DFT results

La5PdGa4 [P4/mmm, No. 123]
functional: r²SCAN
volume per atom: 26.4 Å^3/atom

AgMgGaSe3 [Cm, No. 8], silver-on-magnesium antisite
functional: r2SCAN+rVV10 with HSE06 band edges
(0/-1) defect level above the top of the valence band: 0.30 eV
(0/-1) defect level below the bottom of the conduction band: 1.00 eV

ZrTeSeS [P21/m], at 600 K
functional: r2SCAN+rVV10
median group speed of heat-carrying modes in the direction of poorest heat conduction: 1.5 km/s
median relaxation time of heat-carrying phonons along the lowest-κ direction: 37 ps

orthorhombic BaTiO3
functional: r²SCAN
n (E ∥ a): 2.364
refractive index nb (E ∥ b): 2.315
index of refraction for c-polarized light: 2.220
lab value: refractive index 2.395 (orthorhombic, at 589 nm, least principal value)

PtSTe on GeS
functional: HSE06 with r2SCAN's spin-orbit shift
calculated bandgap of GeS: 2.38 eV
calculated bandgap of PtSTe: 1.23 eV

wurtz-stannite Ag2CdGeS4, palladium substituting for silver
functional: the study of a defect in DD-RSH-CAM (with r2SCAN+rVV10's lattice and size correction)
depth of the defect donor level below the conduction band edge (DD-RSH-CAM functional): 1.89 eV
DD-RSH-CAM acceptor transition level of the defect relative to the valence band maximum: 2.03 eV
depth of the deepest CTL from the closest band edge (DD-RSH-CAM functional): 0.53 eV

Mg2Pt4Cu2B [I4/mmm, No. 139]
functional: r²SCAN
platinum 5d density of states at the Fermi energy per eV per platinum atom: 0.16
copper 3d density of states at the Fermi energy per eV per copper atom: 0.10
boron 2p density of states at the Fermi energy per eV per boron atom: 0.26

Ba2Au3Ge [Pmm2, No. 25]
functional: HSE06
volume per atom: 28.3 Å^3/atom

Sn4GeSi7 [Cm], neutral Sn vacancy (site 4 of 4), 36-atom cell
functional: PBEsol
remark: doubtful: it relaxed to a cell whose proportions differ from the given one's by over 8%
density of states N(E) averaged over approximately EF ± 0.4 eV: 0.140 states/eV per atom

NiAu2GaO4 [P-3m1, No. 164]
functional: r2SCAN+U
gallium 4p occupation number per atom: 0.7
occupied Ga 4p band centre relative to EF: -5.90 eV
oxygen 2p occupation number per atom: 5.0
occupied O 2p band centre relative to EF: -4.60 eV

Mn2CoSi [Pmmm, No. 47]
functional: r²SCAN
stiffness matrix element C44: 105 GPa
stiffness matrix element C55: 114 GPa
stiffness matrix element C66: 150 GPa

RbW3Cl9 [P-3, No. 147]
functional: HSE06
maximum absolute local magnetic moment on W (atomic-sphere integration): 1.06 Bohr magnetons